{"compound": "Ti2SnO6", "space_group": "P6_3/mcm, hexagonal", "method": "r2SCAN+rVV10", "volume of the unit cell [Å³]": 196.9, "number of formula units Z": 2, "volume per atom [Å³]": 10.94}
{"compound": "Zn3In2Te6", "space_group": "R3, rhombohedral", "method": "r2SCAN+rVV10", "unit cell volume (hexagonal axes) [Å³]": 1040, "number of formula units Z": 3}
{"compound": "CsRbNaScF6", "space_group": "F-43m, cubic", "method": "PET-MAD-S 1.6 (machine-learned potential)", "volume of the conventional unit cell (Z = 4) [Å³]": 658.2}
{"compound": "atokite (Pd3Sn)", "method": "DFT-r2SCAN", "unit cell volume (4 atoms) [Å³]": 64.09}
{"compound": "Ir3Co2", "space_group": "Cmmm, orthorhombic", "method": "DFT-HSE06", "cell volume V (10 atoms) [Å³]": 134.4}
{"compound": "LaY2F3At6", "space_group": "Cm, monoclinic", "method": "BEEF-vdW", "unit-cell volume [Å³]": 810.6, "number of formula units Z": 2, "volume per atom [Å³]": 33.78}
{"compound": "GeSi3O8", "space_group": "Immm, orthorhombic", "method": "MACE-MPA-0+D3(BJ) (machine-learned potential)", "conventional cell volume [Å³]": 200.4, "number of formula units Z": 2}
{"compound": "YAB (YAl3(BO3)4)", "space_group": "R32, rhombohedral", "method": "rev-vdW-DF2", "conventional cell volume (hexagonal axes, Z = 3) [Å³]": 546.6, "volume per atom [Å³]": 9.110}
{"compound": "YC2", "space_group": "Fmmm, orthorhombic", "method": "MS-PBEl", "cell volume V [Å³]": 169.1, "number of atoms in the cell": 12}
{"compound": "CsY2ThAs2Te2", "space_group": "R-3m, rhombohedral", "method": "DFT-r2SCAN", "unit-cell volume (hexagonal axes) [Å³]": 765.8, "number of formula units Z": 3, "volume per atom [Å³]": 31.91}
{"compound": "β-CdTeO3", "method": "rVV10", "conventional cell volume (Z = 16) [Å³]": 1241, "volume per atom [Å³]": 15.51}
{"compound": "SiO2", "space_group": "P-62c, hexagonal", "method": "DFT-PBE", "unit cell volume [Å³]": 359.3, "number of atoms in the cell": 18}
{"compound": "CaNiCo2O6", "space_group": "R-3, rhombohedral", "method": "r2SCAN+rVV10", "volume of the conventional unit cell (hexagonal axes, Z = 3) [Å³]": 330.6, "volume per atom [Å³]": 11.02}
{"compound": "Ca8Mg8ZrO4(AsO4)7F8", "space_group": "C2, monoclinic", "method": "r2SCANh", "volume of the unit cell (Z = 2) [Å³]": 1574}
{"compound": "RbNaZn2As2", "space_group": "P4mm, tetragonal", "method": "DFT-r2SCAN", "volume of the unit cell (6 atoms) [Å³]": 147.8}
{"compound": "CoF2", "space_group": "P42/mnm", "method": "DFT-PBEsol", "unit cell volume (Z = 2) [Å³]": 68.00}